First-principles data

We ran CHGNet 0.3.0 (machine-learned potential) on ordered Sn$_{0.5}$Ge$_{0.5}$Te [Cm] and found that its cell volume V (8 atoms) is 243.4 Å³.

When ordered Zr$_{0.5}$Ti$_{0.5}$NiSi [Pmn2$_{1}$] is calculated with PBE, the volume of the unit cell is 170.0 Å³, the number of atoms in the cell is 12 and the volume per atom is 14.17 Å³.

When Cs2Li5Zn2Cl11 [R3] is calculated with r2SCAN, the conventional cell volume (hexagonal axes, Z = 3) is 1615 Å³ and the volume per atom is 26.92 Å³.

When AlGa$_{2}$Ge (aluminum gallium germanide) [P4/mmm] is calculated with PET-OMat-S (machine-learned potential), the unit-cell volume (4 atoms) is 74.17 Å³.